formula; space group; method; result
Li2VBr2Cl2; Cmmm; r2SCAN+U; "magnitude of the V quadrupole coupling constant 0.387 MHz; highest pure quadrupole resonance frequency of vanadium 0.077 MHz; EFG tensor eigenvalue V_zz for Br -3.81 ×10²¹ V/m²; Br-site field-gradient asymmetry parameter 0.24; magnitude of the Br quadrupole coupling constant 28.4 MHz; highest pure quadrupole resonance frequency of bromine 14.4 MHz"
Sc2TaCo3; Cmmm, orthorhombic; r²SCAN; "magnitude of the Ta quadrupole coupling constant 632 MHz; highest pure quadrupole resonance frequency of tantalum 123 MHz"
Au2Bi2Sb; R-3m; r2SCAN+rVV10; "magnitude of the Sb quadrupole coupling constant 41.2 MHz; highest pure quadrupole resonance frequency of antimony 12.4 MHz"
GaAlS3; Pnma; r²SCAN; "magnitude of the Al quadrupole coupling constant 2.19 MHz; highest pure quadrupole resonance frequency of aluminum 0.623 MHz"
Cs2EuI2Cl2; I4/mmm, tetragonal; r2SCAN+rVV10; "magnitude of the Eu quadrupole coupling constant 124 MHz; highest pure quadrupole resonance frequency of europium 37.2 MHz; EFG tensor eigenvalue V_zz for I 4.09 ×10²¹ V/m²; I-site field-gradient asymmetry parameter 0.00; magnitude of the I quadrupole coupling constant 68.1 MHz; highest pure quadrupole resonance frequency of iodine 20.4 MHz"
CaMn2O2(PO4)2; Fddd, orthorhombic; r2SCAN+U; "magnitude of the Mn quadrupole coupling constant 158 MHz; highest pure quadrupole resonance frequency of manganese 47.3 MHz; EFG tensor eigenvalue V_zz for P 1.74 ×10²¹ V/m²; P-site field-gradient asymmetry parameter 0.12"
SrCuPu2N4; Cmcm, orthorhombic; r²SCAN; "magnitude of the Cu quadrupole coupling constant 2.73 MHz; highest pure quadrupole resonance frequency of copper 1.40 MHz"
NiZnGe; P4/nmm; r²SCAN; "magnitude of the Zn quadrupole coupling constant 11.5 MHz; highest pure quadrupole resonance frequency of zinc 3.46 MHz; EFG tensor eigenvalue V_zz for Ge -6.93 ×10²¹ V/m²; Ge-site field-gradient asymmetry parameter 0.00; magnitude of the Ge quadrupole coupling constant 32.8 MHz; highest pure quadrupole resonance frequency of germanium 5.47 MHz"
MgRu2Sn2; P4/mbm, tetragonal; r²SCAN; "magnitude of the Ru quadrupole coupling constant 26.2 MHz; highest pure quadrupole resonance frequency of ruthenium 7.32 MHz; EFG tensor eigenvalue V_zz for Sn -10.8 ×10²¹ V/m²; Sn-site field-gradient asymmetry parameter 0.24"
Bi2CoTiO6; Pm, monoclinic; r2SCAN+U; "magnitude of the Ti quadrupole coupling constant 6.66 MHz; highest pure quadrupole resonance frequency of titanium 1.28 MHz"
Ca2Pt7ZnP3; I-4m2, tetragonal; r²SCAN; "magnitude of the Zn quadrupole coupling constant 0.471 MHz; highest pure quadrupole resonance frequency of zinc 0.141 MHz"
CuMgPuSe3; P21/m; r²SCAN; "magnitude of the Mg quadrupole coupling constant 2.49 MHz; highest pure quadrupole resonance frequency of magnesium 0.742 MHz"
ZrTaIr2; Pmma, orthorhombic; r²SCAN; "magnitude of the Ta quadrupole coupling constant 330 MHz; highest pure quadrupole resonance frequency of tantalum 69.0 MHz"
CsCu2Cl3; Cmcm, orthorhombic; r2SCAN+rVV10; "magnitude of the Cu quadrupole coupling constant 17.0 MHz; highest pure quadrupole resonance frequency of copper 9.71 MHz"
Zr4IrZn; I422, tetragonal; r²SCAN; "magnitude of the Zn quadrupole coupling constant 0.189 MHz; highest pure quadrupole resonance frequency of zinc 0.057 MHz"
TaNiCu; P-6m2, hexagonal; r²SCAN; "magnitude of the Ni quadrupole coupling constant 9.00 MHz; highest pure quadrupole resonance frequency of nickel 4.50 MHz; EFG tensor eigenvalue V_zz for Cu 5.26 ×10²¹ V/m²; Cu-site field-gradient asymmetry parameter 0.00; magnitude of the Cu quadrupole coupling constant 28.0 MHz; highest pure quadrupole resonance frequency of copper 14.0 MHz"
2H-barium nickel trioxide; P63/mmc, hexagonal; r2SCAN+U; "magnitude of the Ni quadrupole coupling constant 5.83 MHz; highest pure quadrupole resonance frequency of nickel 2.92 MHz; EFG tensor eigenvalue V_zz for O -13.4 ×10²¹ V/m²; O-site field-gradient asymmetry parameter 0.06; magnitude of the O quadrupole coupling constant 8.30 MHz; highest pure quadrupole resonance frequency of oxygen 2.49 MHz"
La2PdGa3Ge4; P-4m2, tetragonal; r²SCAN; "magnitude of the Pd quadrupole coupling constant 36.9 MHz; highest pure quadrupole resonance frequency of palladium 11.1 MHz"
C5H13ClN2O; P21; r2SCAN+rVV10; "magnitude of the Cl quadrupole coupling constant 5.24 MHz; highest pure quadrupole resonance frequency of chlorine 2.85 MHz"
LaMg2VN4; Pmn21, orthorhombic; r²SCAN; "magnitude of the Mg quadrupole coupling constant 3.74 MHz; highest pure quadrupole resonance frequency of magnesium 1.01 MHz; EFG tensor eigenvalue V_zz for V -2.37 ×10²¹ V/m²; V-site field-gradient asymmetry parameter 0.83; magnitude of the V quadrupole coupling constant 2.98 MHz; highest pure quadrupole resonance frequency of vanadium 0.592 MHz"
Na3CoIn3O8; R-3m, rhombohedral; r2SCAN+U; "magnitude of the Co quadrupole coupling constant 137 MHz; highest pure quadrupole resonance frequency of cobalt 29.3 MHz; EFG tensor eigenvalue V_zz for In 10.0 ×10²¹ V/m²; In-site field-gradient asymmetry parameter 0.20; magnitude of the In quadrupole coupling constant 188 MHz; highest pure quadrupole resonance frequency of indium 31.2 MHz"
ZrCuSi2; I4/mmm; r²SCAN; "magnitude of the Cu quadrupole coupling constant 8.17 MHz; highest pure quadrupole resonance frequency of copper 4.09 MHz"
CsNiRuBr6; P312, trigonal; r2SCAN+U+rVV10; "magnitude of the Ni quadrupole coupling constant 3.47 MHz; highest pure quadrupole resonance frequency of nickel 1.74 MHz; EFG tensor eigenvalue V_zz for Ru -18.1 ×10²¹ V/m²; Ru-site field-gradient asymmetry parameter 0.43; magnitude of the Ru quadrupole coupling constant 201 MHz; highest pure quadrupole resonance frequency of ruthenium 58.3 MHz"
SrPdSn2Ge; I4mm, tetragonal; r²SCAN; "magnitude of the Ge quadrupole coupling constant 36.8 MHz; highest pure quadrupole resonance frequency of germanium 6.13 MHz"
LaPd5Al2; Immm, orthorhombic; r²SCAN; "magnitude of the Al quadrupole coupling constant 5.39 MHz; highest pure quadrupole resonance frequency of aluminum 1.52 MHz"
Mo2Rh9Zn; P4/mmm, tetragonal; r²SCAN; "magnitude of the Zn quadrupole coupling constant 4.47 MHz; highest pure quadrupole resonance frequency of zinc 1.34 MHz"
Rh3Ga2Al; P4/mmm, tetragonal; r²SCAN; "magnitude of the Al quadrupole coupling constant 1.14 MHz; highest pure quadrupole resonance frequency of aluminum 0.342 MHz"
KCaP3O9; Pnma, orthorhombic; r²SCAN; "magnitude of the Ca quadrupole coupling constant 1.07 MHz; highest pure quadrupole resonance frequency of calcium 0.216 MHz"
CaPd4ZnSn2; R-3m, rhombohedral; r²SCAN; "magnitude of the Zn quadrupole coupling constant 7.56 MHz; highest pure quadrupole resonance frequency of zinc 2.27 MHz; EFG tensor eigenvalue V_zz for Sn 9.94 ×10²¹ V/m²; Sn-site field-gradient asymmetry parameter 0.00"
Mg8RuPd2; Immm, orthorhombic; r²SCAN; "magnitude of the Pd quadrupole coupling constant 64.7 MHz; highest pure quadrupole resonance frequency of palladium 17.2 MHz"
Sc3PtZn3Si2; P-62m; r²SCAN; "magnitude of the Zn quadrupole coupling constant 10.8 MHz; highest pure quadrupole resonance frequency of zinc 3.03 MHz; EFG tensor eigenvalue V_zz for Si -2.15 ×10²¹ V/m²; Si-site field-gradient asymmetry parameter 0.00"
SrCaV2O6; Pmc21; r2SCAN+U; "magnitude of the Ca quadrupole coupling constant 1.58 MHz; highest pure quadrupole resonance frequency of calcium 0.333 MHz; EFG tensor eigenvalue V_zz for V -3.38 ×10²¹ V/m²; V-site field-gradient asymmetry parameter 0.94; magnitude of the V quadrupole coupling constant 4.25 MHz; highest pure quadrupole resonance frequency of vanadium 0.825 MHz"